DFT results

Q: What does PET-OMat-S (machine-learned potential) give for WNiIrRh (space group I-4m2)?
A: The lowest ω_opt(Γ) (< 0 if imaginary) is 128.3 cm^-1.

Q: What does r²SCAN give for CaLaAgGa (space group F-43m)?
A: The mean Bader basin volume V_Bader of Ca is 14.9 Å3, the mean Bader basin volume V_Bader of La is 25.0 Å3, the mean Bader basin volume V_Bader of Ag is 31.2 Å3 and the mean Bader basin volume V_Bader of Ga is 33.3 Å3.

Q: What does r²SCAN give for Cs4Zn6Ga4SnBi12 (space group I-43m)?
A: The calculated density is 7.39 g/cm3, the energy relative to competing phases is 0 meV/atom and the E_coh is 2.18 eV atom⁻¹.

Q: What does r²SCAN with HSE06 band edges give for the N(O) defect in BaTiO3 (space group Amm2) (4e (0.5, 0.24, 0.27)) (remark: By its imaginary polar vibration the perfect crystal would distort at 0 K, and these numbers are for the undistorted form)?
A: The no. of unpaired electrons for defect charge +3 is 0.00, the no. of unpaired electrons for defect charge +2 is 1, the no. of unpaired electrons for defect charge +1 is 0.00 and the no. of unpaired electrons for defect charge -1 is 0.00.

Task: estimate the r²SCAN+rVV10 result for the (102) surface of Au2InAlTe4 (space group I-4) (ending in Au2InAlTe3 over Te, from the bulk band edges).
Answer: E_vac − E_VBM 5.01 eV

Q: What does GGA-PBEsol give for In3BAs2Sb2 (space group P3m1)?
A: The E_f is 0.27 eV atom⁻¹.

Q: What does r²SCAN give for Hf3Co2Ga3 (space group Cmcm)?
A: The E_f is -0.47 eV atom⁻¹.

Task: estimate the r²SCAN result for LaTa2O5N (space group Pc).
Answer: conduction-band density-of-states effective mass 1.7 m_e, effective conduction band density of states (300 K) 5.6e+19 cm^-3, spacing of the two lowest CBs 0.15 eV, mh 2.9 m_e, hole density-of-states effective mass 3.1 m_e and effective density of states for holes at T = 300 K 1.4e+20 cm^-3

Q: What does r²SCAN+rVV10 give for C9H14AgN3O5 (space group P-1)?
A: The mean Bader effective charge QB of Ag is 0.57 e, the mean Bader effective charge QB of C is 0.29 e, the mean Bader effective charge QB of O is -0.97 e, the mean Bader effective charge QB of N is -0.64 e and the mean Bader effective charge QB of H is 0.26 e.

Q: What does PET-OMAD-S (machine-learned potential) give for the S(Te) defect in CuAlSeTe (space group Cc) (1 out of 10)?
A: The energy of substitution is -0.93 eV.

Task: estimate the r²SCAN+rVV10 result for monolayer PdSe2 on Tl(0001).
Answer: ideal work of separation (unrelaxed) 0.572 J m⁻², interfacial separation d_int 2.72 Å, WF of the contact 3.62 eV and change in E_vac after adding the 2D layer 0.820 eV

Task: estimate the r²SCAN result for Cu2BeSiTe4 (space group I-42m).
Answer: volume per atom 25.1 Å³ per atom

Task: estimate the r²SCAN + SOC result for Mn2FeIr (space group I-4m2).
Answer: orbital moment μL of Fe for spins parallel to the c axis 0.082 μ_B and orbital contribution to the Fe magnetic moment with spins oriented along the a axis 0.094 μ_B

Task: estimate the r²SCAN + SOC result for free holes in Ca2PtO4 (space group Cmmm).
Answer: Seebeck coefficient S at T = 600 K and doping concentration 1e+18 cm⁻³ 724 μV K⁻¹, Seebeck coefficient S at T = 600 K and doping concentration 1e+19 cm⁻³ 526 μV K⁻¹, Seebeck coefficient S at T = 600 K and doping concentration 1e+20 cm⁻³ 330 μV K⁻¹ and Seebeck coefficient S at T = 600 K and doping concentration 1e+21 cm⁻³ 148 μV K⁻¹

Q: What does r²SCAN give for Co2Pt3Zn (space group P4/mmm)?
A: The absorptive part of the interband relative permittivity at 3 eV is 16 and the absorptive part of the interband relative permittivity at 5 eV is 6.4.

Q: What does GGA-PBEsol give for NbB2 (space group R-3m)?
A: The volume per atom is 10.4 Å³ per atom.

Task: estimate the LDA result for the Si(Al) defect in Zr5AlSn3 (space group P6_3/mcm) (1 out of 4) (remark: doubtful: it includes the strain energy of another functional's geometry).
Answer: energy of substitution -1.17 eV

Q: What does r²SCAN+rVV10 give for the Bi2Al4O9 (010)/tin dioxide (100) interface?
A: The work of interfacial separation is 0.575 J m⁻², the minimum atom–atom distance between film and substrate is 2.19 Å and the interface dipole is -1.47 eV.

Task: estimate the GGA-PBEsol result for PbMg3SSe3 (space group Pmm2).
Answer: lowest ω_opt(Γ) (< 0 if imaginary) 28.32 cm^-1, average electronic part of the relative permittivity 5.792 and direction-averaged n(0) 2.407

Task: estimate the HSE06 result for Cr(SeO3)F (space group P-1).
Answer: magnitude of the largest Cr magnetic moment within atomic spheres 2.42 μ_B

Q: What does HSE06 give for RbPuSnI6 (space group P312)?
A: The calculated direct band gap is 2.44 eV.

Task: estimate the r²SCAN+rVV10 result for C14H20N4S (space group P2_1).
Answer: C 2p PDOS per atom integrated over occupied states 2.8, DOS-weighted average of E − E_VBM over occupied C 2p states -5.55 eV, H 1s PDOS per atom integrated over occupied states 0.7, DOS-weighted average of E − E_VBM over occupied H 1s states -5.92 eV, N 2p PDOS per atom integrated over occupied states 3.3 and DOS-weighted average of E − E_VBM over occupied N 2p states -5.01 eV

Task: estimate the GGA-PBEsol result for WPd2 (space group Immm).
Answer: calculated band gap Eg 0.00 eV

Q: What does r²SCAN with HSE06 band edges give for V3Sb on Si(111) (remark: this method failed its lab check)?
A: The electron barrier height is 0.31 eV and the hole barrier height is 0.81 eV.

Task: estimate the r²SCAN result for ordered Zr0.75Ti0.25N (space group R-3m).
Answer: total magnetic moment per atom 0.00 μB per atom

Q: What does HSE06 give for PbTaF6 (space group R-3)?
A: The calculated band gap Eg is 0.00 eV.

Task: estimate the GGA-PBEsol result for Ba4Te3O (space group Pm-3m).
Answer: elastic stiffness constant C44 13.08 GPa, VRH Poisson's ratio 0.260, longitudinal sound speed in the polycrystalline material 3.450 km s⁻¹, transverse wave speed cT in a polycrystalline solid 1.966 km s⁻¹ and Debye characteristic temperature from elastic data 193.4 K

Q: What does r²SCAN+rVV10 give for P42/mnm TaO2(101) on R-3m Sb(0001)?
A: The minimum atom–atom distance between film and substrate is 2.83 Å.

Q: What does r²SCAN give for BaRuAgP (space group P4/nmm)?
A: The unscreened free-electron (Drude) plasma energy is 3.13 eV, the minimum unscreened plasma energy over polarizations is 1.85 eV, the lowest plasmon energy is 10.21 eV, the plasmonic figure of merit −ε′/ε″ at 633 nm is 0.02, the percentage of solar radiation absorbed by an opaque slab is 52 % and the T_vis of a 10 nm film is 40 %.

Task: estimate the r²SCAN result for ordered ScAs0.5P0.5 (space group R-3m).
Answer: elastic tensor component C11 179 GPa, elastic tensor component C12 49.9 GPa, elastic tensor component C13 62.2 GPa, elastic tensor component C33 167 GPa, elastic tensor component C44 77.0 GPa and elastic tensor component C14 17.0 GPa

Q: What does r²SCAN give for monoclinic wolframite-type CuWO4 (300 K)?
A: The Λ_median of heat-carrying phonons is 31 nm, the median vg (heat carriers) is 2.7 km s⁻¹ and the median relaxation time τ of the heat carriers is 10 ps.

Task: estimate the r²SCAN+rVV10 result for the (0001) surface of InSbS (space group R-3m).
Answer: surface energy per unit area 0.13 J m⁻²